Calculated properties

[OFR2] Al₂Ga₂N₃As (P3m1), -2.4% uniaxial strain parallel to [0001]: density of states within about 0.2 eV of the Fermi level = 0.089 states/eV per atom, energy relative to the unstrained cell = 5.616 meV/atom, uniaxial stress, positive in tension = -5.295 GPa